Within r²SCAN, orthorhombic Y$_2$CoIrSi$_4$ in Amm2, No. 38 is found to have an optical reflectivity R at 450 nm of 43 %, an optical reflectivity R at 550 nm of 45 %, an optical reflectivity R at 633 nm of 50 % and an optical reflectivity R at 650 nm of 51 %. The (20-1) surface of Zn3Mn3O8 in C2/m (ending in half a plane of Zn over Zn and O) was studied in r²SCAN, where its perpendicular relaxation of the outermost zinc atoms away from the slab's central plane equals -0.13 Å. rhombohedral Hf$_2$Ti$_6$MnB$_{18}$ in R-3m, No. 166 was studied in r²SCAN, where its modulus of rigidity equals 243 GPa and its modulus of elasticity equals 548 GPa. Within r²SCAN, the (100) surface of CaNb3O6 in Immm is found to have a surface energy of 0.83 J m-2. Within r²SCAN, sodium on the hafnium site (Na$_{\mathrm{Hf}}$) in a-HfO$_2$ (site average, Fermi energy at the valence-band edge, relative to body-centred cubic sodium and hexagonal close-packed hafnium) (remark: the same calculation in HSE06 failed its lab check; a learned potential made the glass) is found to have a formation energy in charge state -1 of 10.63 eV, a formation energy in charge state -2 of 11.81 eV and a formation energy in charge state -3 of 12.46 eV. Within GGA-PBEsol, SrMg2P2 in P-3m1 (+2.4% uniaxial strain along [0001], other dimensions held) is found to have an E(ε) − E(0) of 3.960 meV per atom and a uniaxial stress (+ tensile, − compressive) of 2.345 GPa. Within r²SCAN, ZrTiMo2Si2 in Pmn21 is found to have a density of states N(E) averaged over approximately E$_F$ ± 0.4 eV of 0.467 states/eV per atom, a shear modulus (VRH average) of 106.7 GPa, a Hill-averaged Young's modulus of 269.7 GPa, a Poisson's ratio (Hill) of 0.264, a polycrystalline longitudinal sound velocity of 7.048 km/s and an aggregate shear-wave velocity V$_S$ of 3.994 km/s. Within r²SCAN, tetragonal MgAs$_2$ in I4$_1$22, No. 98 is found to have a bulk elastic modulus of 42 GPa. BaLa5Ir3 in P3m1 was studied in r²SCAN (remark: the magnetic order is undecided), where its net magnetic moment μ equals 0.02 μ_B/atom. Within r²SCAN, orthorhombic SrPtZn$_2$ in Pnma, No. 62 is found to have a platinum 5d occupation number per atom of 9.4, an occupied Pt 5d band centre relative to E$_F$ of -3.34 eV, a zinc 3d occupation number per atom of 10 and an occupied Zn 3d band centre relative to E$_F$ of -7.41 eV. cubic Laves phase PrFe$_2$ was studied in r²SCAN, where its average Bader charge of Pr equals 1.05 e and its average Bader charge of Fe equals -0.53 e. rhombohedral Pr$_4$Si$_3$S$_{12}$ in R3c, No. 161 was studied in r²SCAN, where its Si–S nearest-neighbor distance equals 2.11 Å and its Pr–S nearest-neighbor distance equals 2.88 Å. SmCrO4 in I4122 was studied in r²SCAN+U, where its max. phonon frequency equals 934 cm-1, its maximum ω$_{LO}$(Γ) equals 891 cm-1, its mean phonon frequency equals 368 cm-1, its T$_D$ derived from the average phonon frequency equals 706 K, its widest gap in the phonon density of states equals 241 cm-1 and its ZPVE equals 68.5 meV per atom. Chlorine on the sulfur site (Cl$_{\mathrm{S}}$) in B1 magnesium monosulfide was studied in HSE (remark: further charges may be stable), where its charge-state transition level (1+/0) referenced to the VBM equals 3.78 eV and its charge-state transition level (1+/0) under the CBM equals 0.02 eV. Within r²SCAN, trigonal Na$_4$Mg(SCN)$_6$ in P-31c, No. 163 is found to have a Pugh ratio (K/G) of 1.52, a longitudinal speed of sound of 3.81 km/s, a transverse acoustic velocity of 2.26 km/s, a mean sound velocity v$_m$ of 2.50 km/s, a θ$_{Debye}$ of 277 K and a κ$_{min}$ of 0.64 W/m·K. Within HSE, monoclinic LiAgP$_2$S$_6$ in C2/c, No. 15 is found to have a calculated min. direct gap of 2.87 eV and a calculated E$_g$^SOC of 2.70 eV.